VCuSi (Pmma) by DFT-r2SCAN -> net magnetization 0.00 μB per atom
triclinic K$_2$Np$_3$O$_8$(SeO$_3$)$_2$ (P$\bar{1}$) by r²SCAN+U -> net magnetization 0.05 μB per atom
rhombohedral BaReF$_6$ (R$\bar{3}$m) by HISS -> net magnetization 0.38 μB per atom
Na2NpVO6 (C2/m) by DFT-r2SCAN -> net magnetization 0.00 μB per atom